Computed values

BaMg₂PdGa (P4/mmm) was studied in r2SCAN, where its energy above hull equals 99 meV/atom, its cohesive energy equals 2.89 eV/atom, its states at Fermi level equals 0.31 per eV per atom, its unenhanced Sommerfeld coefficient equals 3.70 mJ/(mol K²) and its density equals 4.70 g/cm³.

Ba₆As₂PO (P2₁/c) was studied in r2SCAN+rVV10, where its energy above hull equals 91 meV/atom, its cohesive energy equals 4.08 eV/atom, its states at Fermi level equals 0.32 per eV per atom, its unenhanced Sommerfeld coefficient equals 7.5 mJ/(mol K²) and its density equals 4.95 g/cm³.

Within r2SCAN, Zr₄Sn₂CN (P3̄m1) is found to have an energy above hull of 28 meV/atom, a cohesive energy of 6.26 eV/atom, a states at Fermi level of 0.35 per eV per atom, an unenhanced Sommerfeld coefficient of 6.56 mJ/(mol K²), a density of 7.38 g/cm³ and a formation energy with spin-orbit coupling of -1.049 eV/atom.

Within r2SCAN, Sc₂Mg₂CuAuZn₂ (P4̄m2) is found to have an energy above hull of 24 meV/atom, a cohesive energy of 3.13 eV/atom, a states at Fermi level of 0.49 per eV per atom, an unenhanced Sommerfeld coefficient of 9.20 mJ/(mol K²), a density of 6.36 g/cm³ and a formation energy with spin-orbit coupling of -0.425 eV/atom.